Computed values

| formula | space group | method | remark | optical absorption edge at 1 μm⁻¹ (direct transitions only) [eV] | calculated offset of the absorption onset above the band gap [eV] | optical absorption edge at 10 μm⁻¹ (direct transitions only) [eV] | linear absorption coefficient (direct transitions, 589 nm) [per μm] | photovoltaic efficiency limit of a 0.5 μm film from direct optical transitions [%] |
|---|---|---|---|---|---|---|---|---|
| C12H8Br2N2O2 | P21/c | r²SCAN+rVV10 shifted to the HSE06 gap | - | 3.01 | 0.01 | 3.01 | 0.00 | 4.0 |
| AgInGeS4 | I-4 | r²SCAN+rVV10 shifted to the HSE06 gap | - | 2.85 | 0.09 | 3.55 | 0.00 | 6.1 |
| Cs₂Li₂CdCl₆ | C2/m, #12 | r²SCAN+rVV10 shifted to the HSE06 gap | - | 5.68 | 0.42 | 6.35 | 0.00 | 0.0 |
| La(OH)2I | P21/m | r²SCAN shifted to the HSE06 gap with spin–orbit coupling | - | 4.11 | 0.26 | 4.83 | 0.00 | 0.0 |
| C₄H₃N₃ | Pc, #7 | r²SCAN+rVV10 shifted to the HSE06 gap | - | 5.54 | 0.13 | 5.54 | 0.00 | 0.0 |
| α-K₂TaF₇ | - | r²SCAN shifted to the HSE06 gap | - | 7.96 | 0.00 | 8.52 | 0.00 | 0.0 |
| K2Na2Eu4Nb2O13 | C2/c | r²SCAN shifted to the HSE06 gap | - | 3.25 | 0.00 | 3.59 | 0.00 | 2.5 |
| CaMgSiO₄ | Pnma, #62 | r²SCAN shifted to the HSE06 gap | - | 7.12 | 0.46 | 7.89 | 0.00 | 0.0 |
| Bi₆ScNb₃O₁₈ | P1, #1 | r²SCAN shifted to the HSE06 gap | - | 4.40 | 0.59 | 4.79 | 0.00 | 0.0 |
| C10H20N2O8 | Pc | r²SCAN+rVV10 shifted to the HSE06 gap | - | 6.83 | 0.30 | 7.49 | 0.00 | 0.0 |
| Rb₂Bi₂O₅ | P1, #1 | r²SCAN shifted to the HSE06 gap | - | 3.54 | 0.31 | 3.55 | 0.00 | 1.0 |
| Pb3Ga3Ge2SbO14 | P321 | r²SCAN shifted to the HSE06 gap | - | 4.61 | 0.74 | 5.01 | 0.00 | 0.0 |
| C₁₅H₁₃ClN₂O₃ | P1̄, #2 | r²SCAN+rVV10 shifted to the HSE06 gap | - | 2.97 | 0.19 | 3.10 | 0.00 | 4.7 |
| C₈H₄Br₂O₂ | C2/c, #15 | r²SCAN+rVV10 shifted to the HSE06 gap | - | 4.99 | 0.40 | 5.07 | 0.00 | 0.0 |
| B₂H₆ | P2₁/c, #14 | r²SCAN+rVV10 shifted to the HSE06 gap | - | 6.95 | 0.15 | 7.24 | 0.00 | 0.0 |
| Cs2BeHfS4 | Fddd | r²SCAN+rVV10 shifted to the HSE06 gap | - | 4.18 | 0.29 | 4.60 | 0.00 | 0.0 |
| GdErH₂Br₄ | P6̄m2, #187 | r²SCAN+rVV10 shifted to the HSE06 gap | 4f levels left out | 4.98 | 0.40 | 5.52 | 0.00 | 0.0 |
| NASICON-type NaTi₂(AsO₄)₃ | - | r²SCAN shifted to the HSE06 gap | - | 4.71 | 0.38 | 4.94 | 0.00 | 0.0 |
| TlPbInCl6 | P312 | r²SCAN+rVV10 shifted to the HSE06 gap | - | 4.16 | 0.15 | 4.52 | 0.00 | 0.0 |
| NaIO₃ | P6₃, #173 | r²SCAN shifted to the HSE06 gap | - | 5.63 | 0.17 | 5.70 | 0.00 | 0.0 |
| RbThS₂F | P2₁/m, #11 | r²SCAN+rVV10 shifted to the HSE06 gap | - | 4.15 | 0.22 | 4.28 | 0.00 | 0.0 |
| C8H13CuN5O7 | P-1 | r²SCAN+rVV10 shifted to the HSE06 gap | - | 4.40 | 0.75 | 5.22 | 0.00 | 0.1 |
| CsNa2BN2 | I4/mmm | r²SCAN shifted to the HSE06 gap | - | 4.84 | 1.27 | 5.15 | 0.00 | 0.0 |
| C₂₄H₂₄N₂O₈ | P1̄, #2 | r²SCAN+rVV10 shifted to the HSE06 gap | - | 3.32 | 0.07 | 3.52 | 0.00 | 2.0 |